formula & symmetry & method & remark & energy relative to the F-43m order [meV/atom] \\
\hline
IrMnRuTi & P4$_{2}$/mmc & hybrid DFT (HSE06) & doubtful: it includes the strain energy of another functional's geometry & -9.180 \\